DFT results

Formula & Symmetry & System & Method & Remark & Result \\
\hline
beta-indium monoselenide & P63/mmc & n-type conduction & HSE06+SOC & - & thermopower S with 1e+18 carriers/cm³ at 600 K -323 μV K⁻¹; thermopower S with 1e+19 carriers/cm³ at 600 K -146 μV K⁻¹ \\
HfSnSi2O7 & C2 & holes & r²SCAN+SOC & - & thermopower S with 1e+18 carriers/cm³ at 600 K 760 μV K⁻¹; thermopower S with 1e+19 carriers/cm³ at 600 K 561 μV K⁻¹; thermopower S with 1e+20 carriers/cm³ at 600 K 364 μV K⁻¹; thermopower S with 1e+21 carriers/cm³ at 600 K 174 μV K⁻¹ \\
TcO3F & P21/c & holes & HSE06+SOC & The holes are so heavy that they may hop rather than move in bands, which the calculation assumes & thermopower S with 1e+18 carriers/cm³ at 600 K 819 μV K⁻¹; thermopower S with 1e+19 carriers/cm³ at 600 K 620 μV K⁻¹; thermopower S with 1e+20 carriers/cm³ at 600 K 422 μV K⁻¹; thermopower S with 1e+21 carriers/cm³ at 600 K 225 μV K⁻¹ \\
HgIn4P4S & R3m & electrons & HSE06+SOC & - & thermopower S with 1e+18 carriers/cm³ at 600 K -286 μV K⁻¹; thermopower S with 1e+19 carriers/cm³ at 600 K -120 μV K⁻¹ \\
silicon pyrophosphate (SiP2O7) & P21/c & p-type carriers & r²SCAN+SOC & - & thermopower S with 1e+18 carriers/cm³ at 600 K 730 μV K⁻¹; thermopower S with 1e+19 carriers/cm³ at 600 K 532 μV K⁻¹; thermopower S with 1e+20 carriers/cm³ at 600 K 335 μV K⁻¹; thermopower S with 1e+21 carriers/cm³ at 600 K 149 μV K⁻¹ \\
O5STe & P-1 & p-type carriers & r²SCAN+SOC & The holes are so heavy that they may hop rather than move in bands, which the calculation assumes & thermopower S with 1e+18 carriers/cm³ at 600 K 751 μV K⁻¹; thermopower S with 1e+19 carriers/cm³ at 600 K 553 μV K⁻¹; thermopower S with 1e+20 carriers/cm³ at 600 K 355 μV K⁻¹; thermopower S with 1e+21 carriers/cm³ at 600 K 162 μV K⁻¹ \\
AgHg2InS4 & Cm & p-type carriers & HSE06+SOC & - & thermopower S with 1e+18 carriers/cm³ at 600 K 604 μV K⁻¹; thermopower S with 1e+19 carriers/cm³ at 600 K 412 μV K⁻¹; thermopower S with 1e+20 carriers/cm³ at 600 K 227 μV K⁻¹; thermopower S with 1e+21 carriers/cm³ at 600 K 91 μV K⁻¹ \\
O8P2SrZr & P-1 & p-type carriers & r²SCAN+SOC & The holes are so heavy that they may hop rather than move in bands, which the calculation assumes & thermopower S with 1e+18 carriers/cm³ at 600 K 789 μV K⁻¹; thermopower S with 1e+19 carriers/cm³ at 600 K 591 μV K⁻¹; thermopower S with 1e+20 carriers/cm³ at 600 K 394 μV K⁻¹; thermopower S with 1e+21 carriers/cm³ at 600 K 206 μV K⁻¹ \\
AuBaSe3Y & Cmcm & n-type conduction & r²SCAN+SOC & - & thermopower S with 1e+18 carriers/cm³ at 600 K -606 μV K⁻¹; thermopower S with 1e+19 carriers/cm³ at 600 K -409 μV K⁻¹; thermopower S with 1e+20 carriers/cm³ at 600 K -219 μV K⁻¹; thermopower S with 1e+21 carriers/cm³ at 600 K -70 μV K⁻¹ \\
zinc-blende cadmium sulphide & - & p-type carriers & r²SCAN+SOC & - & thermopower S with 1e+18 carriers/cm³ at 600 K 696 μV K⁻¹; thermopower S with 1e+19 carriers/cm³ at 600 K 498 μV K⁻¹; thermopower S with 1e+20 carriers/cm³ at 600 K 302 μV K⁻¹; thermopower S with 1e+21 carriers/cm³ at 600 K 127 μV K⁻¹ \\
As2CaRu2 & I4/mmm & p-type carriers & r²SCAN+SOC & The undoped crystal's own electrons and holes change the coefficient by 10 μV/K or more up to 10²¹ per cm³ at 300 K, up to 10²¹ at 600 K and up to 10²¹ at 900 K, and the second set's often at heavier doping and lower temperature too. Those values, of which some even have their sign reversed, hang on the overlap, and on giving electrons and holes the same relaxation time. r2SCAN can close a real gap. HSE06 gives these bands no gap & thermopower S with 1e+18 carriers/cm³ at 600 K -3 μV K⁻¹; thermopower S with 1e+19 carriers/cm³ at 600 K -3 μV K⁻¹; thermopower S with 1e+20 carriers/cm³ at 600 K -3 μV K⁻¹; thermopower S with 1e+21 carriers/cm³ at 600 K -3 μV K⁻¹ \\
BPS4 & I222 & holes & HSE06+SOC & - & thermopower S with 1e+18 carriers/cm³ at 600 K 716 μV K⁻¹; thermopower S with 1e+19 carriers/cm³ at 600 K 518 μV K⁻¹; thermopower S with 1e+20 carriers/cm³ at 600 K 321 μV K⁻¹; thermopower S with 1e+21 carriers/cm³ at 600 K 133 μV K⁻¹ \\